Computed values

| Compound | Space group | Case | Theory | Remark | Result |
|---|---|---|---|---|---|
| orthorhombic zirconium ruthenium oxide (Zr₃RuO) | Pnma, orthorhombic | nonmagnetic calculation | r2SCAN | - | volume 16.8 Å³ per atom |
| K2NiF4-type Rb₂MgF₄ | I4/mmm, tetragonal | - | HSEsol | - | computed smallest direct gap 8.633 eV |
| Ba4Ta25O40 | P2/m | - | r2SCAN | - | net moment 0.00 μB per atom |
| SrLaAlO4 | Cmcm | - | r2SCAN | - | net moment 0.00 μB per atom |
| orthorhombic titanium ruthenium aluminum silicide (Ti₃Ru₆AlSi₂) | Immm, orthorhombic | neutral vacant Ti site, Ti-rich regime | r2SCAN | - | defect formation energy 5.00 eV |
| cubic LiNbCoAl intermetallic | F-43m, cubic | uniaxially strained by -1.6% along [110] | PET-OMat-S (machine-learned potential) | - | volume 13.2 Å³ per atom |
| orthorhombic Hg₃AlSn₄ intermetallic | Cmmm, orthorhombic | - | PBEsol | doubtful | density of states within about 0.2 eV of the Fermi level 0.477 states/eV per atom |
| tetragonal copper gallium aluminum telluride (CuGa₄AlTe₈) | P-42m, tetragonal | - | r2SCAN+rVV10 and r2SCAN | signs depend on the cell's orientation | piezoelectric stress coefficient (e14) -0.03 C/m²; piezoelectric stress coefficient (e36) -0.06 C/m² |
| amorphous Al2O3 | - | Ag on Al's site, mean over sites | HSE06 | this method failed its lab check; a learned potential made the glass | transition level above valence band (0/-1) 1.93 eV; transition level below conduction band (0/-1) 3.53 eV; transition level above valence band (-1/-2) 2.35 eV; transition level below conduction band (-1/-2) 3.11 eV; transition level above valence band (0/-2) 2.14 eV; transition level below conduction band (0/-2) 3.32 eV |
| monoclinic AgIn(SO₄)₂ | C2/m, monoclinic | - | r2SCAN | - | electron mass (along b) 0.43 m_e; electron mass (at 12° from [101]) 0.51 m_e; electron mass (at 18° from [10−1]) 0.59 m_e |
| monoclinic Na₃Al(HPO₄)(PO₄)(OH) | C2/m, monoclinic | - | r2SCAN | - | electron mass (at 28° from [10−1]) 0.50 m_e; electron mass (across that direction) 0.55 m_e |
| tetragonal ordered Cd₀.₂Hg₀.₄Zn₀.₄Se | I-4m2, tetragonal | - | r2SCAN | - | computed smallest direct gap 0.445 eV |